First-principles data

DFT-r2SCAN predicts that i-MAX Al3Mo4Sc2C3 has an electrons per atom (filled shells, C 2p) of 3.1 and a band centre from the Fermi level (filled shells, C 2p) of -4.68 eV.
DFT-r2SCAN gives ZrMn6Sn4Ge2 (space group P6/mmm) an electrons per atom (filled shells, Zr 4d) of 3.2, a band centre from the Fermi level (filled shells, Zr 4d) of -2.05 eV, an electrons per atom (filled shells, Mn 3d) of 5.8, a band centre from the Fermi level (filled shells, Mn 3d) of -2.44 eV, an electrons per atom (filled shells, Sn 5s) of 1.5 and a band centre from the Fermi level (filled shells, Sn 5s) of -7.58 eV.